Calculated properties

- KMo2S6 [Fd-3m]: MACE-MPA-0 (machine-learned potential) unit cell volume (Z = 8) 1823 Å³, volume per atom 25.32 Å³
- SmCd3 [#194]: PBEsol unit cell volume (Z = 6) 562.6 Å³
- Y2AsSe [#123]: r²SCAN+rVV10 unit cell volume 95.84 Å³, number of atoms in the cell 4, volume per atom 23.96 Å³
- InGa2AlP2As2 [#42]: vdW-DF2 volume of the unit cell 807.9 Å³, number of formula units Z 4
- Fr2PoI4Br2 [#139]: r²SCAN unit cell volume (18 atoms) 830.0 Å³
- Ce2AlN3 [#15]: r²SCAN conventional cell volume (48 atoms) 703.7 Å³
- hcp yttrium: PBE volume of the conventional unit cell (2 atoms) 65.48 Å³
- lanthanum dicarbide [#15]: PBEsol unit cell volume 199.0 Å³, number of formula units Z 4